First-principles data

LiRh3 [Imm2] / r²SCAN / rhodium 4d density of states at the Fermi energy per eV per rhodium atom 0.98